DFT results

- tetragonal In$_{2}$AgMg$_{8}$ in P4/mmm: DFT (r2SCAN) energy above hull 47 meV/atom, cohesive energy 2.02 eV/atom, states at Fermi level 0.33 per eV per atom, unenhanced Sommerfeld coefficient 8.6 mJ/(mol K²), density 3.59 g/cm³
- cubic Ag$_{2}$MgLa in Fm-3m: DFT (r2SCAN) energy above hull 24 meV/atom, cohesive energy 3.10 eV/atom, states at Fermi level 1.10 per eV per atom, unenhanced Sommerfeld coefficient 10.32 mJ/(mol K²), density 6.65 g/cm³